| compound | symmetry | functional | bulk modulus [GPa] |
|---|---|---|---|
| LiZnSn | F-43m | PET-OMAD-S (machine-learned potential) | 42 |
| HgScAu | Cmcm | MACE-MPA-0 (machine-learned potential) | 85 |
| Zr6Zn6N | Fd-3m | r2SCAN | 122 |
| spinel zinc rhodate | - | r2SCAN | 201 |
| SrSc2Ni3 | P4/mmm | r2SCAN | 77 |
| orthorhombic CsAgCl2 | - | r2SCAN+rVV10 | 26 |
| Rb2Sc2As2O | I4/mmm | r2SCAN+rVV10 | 41 |
| Ni5Zn2Al | I4/mmm | r2SCAN | 185 |
| C26H22N4O10Zn2 | P-1 | r2SCAN+rVV10 | 23 |
| Zr3TiSb4 | R3 | r2SCAN | 109 |
| Ca3GdTe4 | Pmmm | r2SCAN | 45 |
| Hf3TiC4 | Cmmm | MACE-MPA-0 (machine-learned potential) | 267 |